compound & symmetry & method & result \\
\hline
double perovskite Ba2CdWO6 & Fm-3m & DFT-PBEsol & conventional cell volume 578.8 Å³; number of formula units Z 4 \\
Ta5Co & C2/m & MACE-MPA-0 (machine-learned potential) & conventional cell volume 202.9 Å³; number of formula units Z 2; volume per atom 16.91 Å³ \\
Sn2Si3Ge5 & I-4m2 & DFT-PBEsol & conventional cell volume 478.0 Å³; number of formula units Z 2 \\
Cu2MgGeSe4 & Pmn21 & DFT-r2SCAN & conventional cell volume 361.6 Å³; number of formula units Z 2; volume per atom 22.60 Å³ \\
Sc2Rh4ZnSn & R-3m & DFT-PBEsol & conventional cell volume (hexagonal axes) 366.3 Å³; number of formula units Z 3 \\
WMo2ReS8 & Pmm2 & optB88-vdW & conventional cell volume 221.0 Å³; number of formula units Z 1 \\
Ca2CuBe2As3 & P3m1 & r2SCAN+rVV10 & conventional cell volume 148.6 Å³; number of formula units Z 1 \\
InGa7O12 & P-1 & r2SCANh & conventional cell volume (40 atoms) 433.2 Å³ \\
Cd & Fm-3m & DFT-r2SCAN & conventional cell volume 86.84 Å³; number of atoms in the cell 4; volume per atom 21.71 Å³ \\
Ni2In3 & P-3m1 & DFT-PBEsol & conventional cell volume 86.22 Å³; number of formula units Z 1 \\
Mg3CdHg2S6 & C2/m & DFT-HSE06 & conventional cell volume 585.7 Å³; number of atoms in the cell 24 \\
NaInO2 & P63/mmc & DFT-PBE & conventional cell volume (Z = 2) 128.8 Å³ \\
K2Na2SSe & P4mm & PET-OMAD-S (machine-learned potential) & conventional cell volume 161.4 Å³; number of formula units Z 1 \\
CoSb2O6 & P42/mnm & r2SCAN+D3 & conventional cell volume 201.1 Å³; number of formula units Z 2; volume per atom 11.17 Å³ \\
Pd3Ag & Pm-3m & vdW-DF2 & conventional cell volume (Z = 1) 70.46 Å³ \\
CsLiCu2I4 & I222 & r2SCAN+rVV10 & conventional cell volume 598.7 Å³; number of formula units Z 2 \\